First-principles data

According to r2SCAN with HSE06 band edges, interstitial O in Zr2WO4(PO4)2 in Pbcn has a zero-phonon transition energy for hole capture by the q = -1 defect of 2.66 eV and a classical nonradiative hole-trapping barrier (defect charge -1 before capture) of 0.04 eV. At the r2SCAN with HSE06 band edges level, a native Ti interstitial (Ti_{i}) in PX-phase lead titanium oxide (remark: further charges may be stable) shows a zero-phonon transition energy for hole capture by the q = +2 defect of 2.14 eV, a reorganisation energy λ for hole capture by a centre of charge +2 of 0.45 eV, a mean phonon energy of the q → q + 1 hole-capture transition with q = +2 of 53 meV, a lower bound on the electron–phonon coupling strength (Huang–Rhys S) for hole capture at defect charge +2 of 8.5, a classical nonradiative hole-trapping barrier (defect charge +2 before capture) of 1.58 eV and a PL band maximum ħω_max for radiative capture of a VBM hole in charge state +2 of 1.69 eV. According to r2SCAN+rVV10 with HSE06 band edges, a vacancy on the Se sublattice (V_{Se}) in ordered Mg0.8Zn0.2Se in R3m (site 3a at 0 0 0.75) has a ZPL energy for electron capture by the +1 charge state of 1.61 eV, a Franck–Condon shift for electron capture at charge +1 of 1.09 eV, a mean phonon energy E_ph for capture of an electron by the +1 charge state of 19 meV, a S (Huang–Rhys, lower bound) for e⁻ capture at q = +1 of 57.5 and a classical NMP barrier (e⁻ capture, initial charge state +1) of 0.06 eV. According to r2SCAN+rVV10 with HSE06 band edges, substitutional Fe on the Dy site in DyRbS2 in R-3m has a zero-phonon transition energy for hole capture by the q = -1 defect of 1.84 eV, a reorganisation energy λ for hole capture by a centre of charge -1 of 0.40 eV, a mean phonon energy of the q → q + 1 hole-capture transition with q = -1 of 27 meV, a lower bound on the electron–phonon coupling strength (Huang–Rhys S) for hole capture at defect charge -1 of 14.8, a classical nonradiative hole-trapping barrier (defect charge -1 before capture) of 1.28 eV and a PL band maximum ħω_max for radiative capture of a VBM hole in charge state -1 of 1.44 eV.